Simulation summary

r2SCAN meta-GGA run on BaLaMg₂ [#25] finished: unit-cell volume = 140.9 Å³, number of atoms in the cell = 4
PET-OMat-S (machine-learned potential) run on Mn5Fe3Co4Sn2Si2 [I-42m] finished: volume of the unit cell = 390.4 Å³, number of formula units Z = 2, volume per atom = 12.20 Å³
DFT-LDA run on HfZrS₄ [#12] finished: volume of the conventional unit cell = 249.1 Å³, number of formula units Z = 2
r2SCAN meta-GGA run on Sr₂Sc₂O₅ [#12] finished: volume of the conventional unit cell = 265.3 Å³, number of formula units Z = 2
DFT (PBEsol) run on TiTaHfRu₃ [#156] finished: unit cell volume = 92.30 Å³, number of atoms in the cell = 6
LAK run on Cu2SnS3 [Cc] finished: unit cell volume = 507.4 Å³, number of atoms in the cell = 24, volume per atom = 21.14 Å³
r2SCAN+U run on Mg₃Mo₇O₂₄ [#167] finished: volume of the conventional unit cell (hexagonal axes, 204 atoms) = 3268 Å³
r2SCAN meta-GGA run on GeSi₄Te₂ [#166] finished: unit cell volume (hexagonal axes) = 513.4 Å³, number of atoms in the cell = 21
DFT-LDA run on Sn₄C₂TeSe [#187] finished: unit-cell volume = 155.5 Å³, number of formula units Z = 1, volume per atom = 19.44 Å³
r2SCAN meta-GGA run on LaPu2O6 [Immm] finished: cell volume V = 243.0 Å³, number of formula units Z = 2, volume per atom = 13.50 Å³
DFT (PBE) run on CuPt-ordered Ga₀.₅Al₀.₅As [#160] finished: unit cell volume (hexagonal axes, 12 atoms) = 284.0 Å³
r2SCAN+U run on Fe3VO6 [C2/m] finished: unit-cell volume = 877.6 Å³, number of formula units Z = 8
r2SCAN+rVV10 run on Sc₂GeTe₄ [#166] finished: cell volume (hexagonal axes) = 611.1 Å³, number of atoms in the cell = 21
r2SCAN+rVV10 run on Mo₃Ru₃AgAl [#25] finished: conventional cell volume (8 atoms) = 118.1 Å³, volume per atom = 14.76 Å³
DFT (PBE) run on orthorhombic strontium plumbate finished: unit cell volume = 306.8 Å³, number of formula units Z = 4
optB88-vdW run on BaCaZnSn [F-43m] finished: unit cell volume (16 atoms) = 514.8 Å³
DFT (PBEsol) run on NbWAl [Imma] finished: unit cell volume = 195.4 Å³, number of atoms in the cell = 12
DFT (PBEsol) run on BaNb7O9 [P4/mmm] finished: cell volume V (Z = 1) = 215.4 Å³
r2SCAN+rVV10 run on ScInTe3 [R3m] finished: unit cell volume (hexagonal axes) = 518.0 Å³, number of formula units Z = 3
SCAN run on ordered Si₀.₅Ge₀.₂₅Sn₀.₂₅ [#156] finished: unit cell volume (4 atoms) = 95.45 Å³, volume per atom = 23.86 Å³
PET-OMat-S (machine-learned potential) run on V₃CN₂ [#71] finished: unit cell volume = 106.6 Å³, number of atoms in the cell = 12, volume per atom = 8.885 Å³
DFT (PBEsol) run on CrSe [Cmcm] finished: cell volume V (Z = 4) = 136.9 Å³
r2SCAN+rVV10 run on C₄H₂N₃S₂ [#2] finished: unit cell volume (Z = 4) = 527.1 Å³
r2SCAN+rVV10 run on CsYBeTe₃ [#63] finished: unit cell volume = 831.4 Å³, number of formula units Z = 4, volume per atom = 34.64 Å³